We ran r2SCAN+rVV10 on CuAu(101) on CaZrO3(001) (orthorhombic perovskite structure) (remark: this method failed a lab check: a work of adhesion's change between two substrates) and found that its separation work is 1.04 J/m2, its work of adhesion (capped at twice the metal surface energy) is 1.04 J/m2 and its Young's contact angle is 105 degrees.

We ran r2SCAN+U on orthorhombic CrBiO3 (at T = 300 K) and found that its frequency below which phonons contribute 50% of κ_L in 100 nm grains is 104 cm-1 and its frequency below which phonons contribute 90% of κ_L in 100 nm grains is 363 cm-1.

When an As atom occupying a Ge lattice site (AsGe) in Fe2Mn4GeSi in P-4m2, No. 115 (site fraction 1/4) is calculated with DFT (PBEsol) (remark: doubtful), the unit-cell parameter a is 3.944 Å, the unit-cell edge length c is 5.587 Å, the average nearest-neighbor distance at the 8-coordinate dopant site is 2.413 Å and the relative change in volume per atom is -0.077 %.

When AlIn5Ca in P4/mmm, No. 123 is calculated with r2SCAN meta-GGA, the ħω_p (intraband, unscreened) is 6.77 eV, the lowest unscreened intraband plasma energy over electric-field directions is 6.59 eV, the lowest plasmon energy is 11.52 eV, the LSPR quality factor −ε′/ε″ (λ = 633 nm) is 1.4, the α_s (opaque sample) is 21 % and the visible light transmittance of a 10 nm film is 23 %.

When PuPdCsCl6 in P312, No. 149 is calculated with r2SCAN+U, the number of electrons in occupied 5p states per Cs atom is 6.0, the mean energy of the filled cesium 5p states measured from the valence band edge is -7.48 eV, the number of electrons in occupied 4d states per Pd atom is 8.6, the mean energy of the filled palladium 4d states measured from the valence band edge is -2.57 eV, the number of electrons in occupied 6d states per Pu atom is 1.8 and the number of electrons in occupied 5f states per Pu atom is 5.2.

We ran HSE06 hybrid DFT on a Sr atom occupying a Ba lattice site (SrBa) (6-fold site) in β-TiBa2O4 (site fraction 1/8) and found that its substitutional energy is 0.09 eV.

We ran r2SCAN+rVV10 on In2Li2Te3Se in C2, No. 5 and found that its electron band mass is 0.26 m0.

We ran r2SCAN+rVV10 on HgCaCl2 in R-3m, No. 166 and found that its volume is 30.8 Å³ per atom.

When Ta5Se2 in I4/mmm, No. 139 is calculated with vdW-DF-cx, the volume is 18.4 Å³ per atom.

We ran HSE06 hybrid DFT on tetragonal VLaO4 in I4_1/amd, No. 141 ((001) biaxial strain, ε = +2.25%) and found that its ε_zz (z normal to the (001) plane) is -1.031 %.

When Mo2SbSe2 in P2_1/m, No. 11 is calculated with r2SCAN meta-GGA, the number of electrons in occupied 4d states per Mo atom is 5.3, the occupied Mo 4d band center relative to the Fermi level is -2.90 eV, the number of electrons in occupied 5s states per Sb atom is 1.6, the occupied Sb 5s band center relative to the Fermi level is -9.63 eV, the number of electrons in occupied 5p states per Sb atom is 3.4 and the occupied Sb 5p band center relative to the Fermi level is -3.19 eV.

We ran HSE06 hybrid DFT on Sn3TiO8 in C222, No. 21 and found that its volume is 13.0 Å³ per atom.

When CdLuCsTe3 in Cmcm, No. 63 is calculated with HSE06 with spin–orbit coupling, the intrinsic σ/τ along the a axis at 900 K is 8.1e-05 ×10¹⁸ per Ω m s, the undoped electrical conductivity over relaxation time along the b axis at 900 K is 3.4e-06 ×10¹⁸ per Ω m s and the intrinsic electrical conductivity in the c direction divided by the relaxation time at 900 K is 3e-05 ×10¹⁸ per Ω m s.

We ran r2SCAN meta-GGA on Sr4Ba3O7 in Immm, No. 71 and found that its mean on-site interatomic force constant (IFC) for Ba is 108 N/m, its mean on-site interatomic force constant (IFC) for Sr is 99 N/m and its mean on-site interatomic force constant (IFC) for O is 72 N/m.

When RhCa4Sr in Immm, No. 71 is calculated with r2SCAN meta-GGA, the calculated band-gap energy is 0.00 eV.

When RhSi3P3 in P21 is calculated with HSE06 hybrid DFT, the calculated band-gap energy is 1.78 eV.